When lead zirconate titanate 50/50 (space group P4mm, No. 99) is calculated with MACE-MPA-0+D3(BJ) (machine-learned potential), the total-energy difference E − E_Amm2 is -6.51 meV atom⁻¹.